Calculated properties

When CaPt₃ZnAl in No. 10 is calculated with HSE06, the density of states within about 0.2 eV of the Fermi energy is 0.307 states/eV per atom, the modulus of rigidity (Hill average) is 53.50 GPa, the E_Hill is 141.3 GPa, the isotropic Poisson ratio (VRH) is 0.320, the longitudinal wave velocity of the polycrystalline aggregate is 4.247 km s⁻¹ and the polycrystalline transverse sound velocity is 2.183 km s⁻¹.
We ran r2SCAN on cobalt-molybdenum-boron-phosphorus metallic glass (69 at.% Co, 6 at.% Mo, 5 at.% B and 20 at.% P) (remark: a learned potential made the glass) and found that its vibrational specific heat (harmonic, T = 500 K) is 0.448 J g⁻¹ K⁻¹ and its vibrational specific heat (harmonic, T = 600 K) is 0.454 J g⁻¹ K⁻¹.